Computed values

Crystal & Space group & Method & Ni 3d contribution to N(E$_{F}$) in states per eV per Ni atom & Ag 4d contribution to N(E$_{F}$) in states per eV per Ag atom & Au 5d contribution to N(E$_{F}$) in states per eV per Au atom \\
\hline
NiAg3Au12 & P4/mmm & DFT (r2SCAN) & 1.06 & 0.038 & 0.090 \\